{"compound": "AlMo3Nb3Hf", "space_group": "R3, no. 146", "method": "MACE-MPA-0 (machine-learned potential)", "unit cell volume (hexagonal axes, 24 atoms) [Å³]": 413.8, "volume per atom [Å³]": 17.24}
{"compound": "Ga2AsSb", "space_group": "P3m1", "method": "PET-MAD-S 1.6 (machine-learned potential)", "unit cell volume [Å³]": 103.4, "number of formula units Z": 1, "volume per atom [Å³]": 25.85}
{"compound": "Cu7AsS6", "space_group": "P213", "method": "r2SCAN", "unit cell volume [Å³]": 926.2, "number of atoms in the cell": 56}
{"compound": "Au3SnSb2", "space_group": "Fmmm", "method": "PBEsol", "unit cell volume (Z = 4) [Å³]": 543.4, "volume per atom [Å³]": 22.64}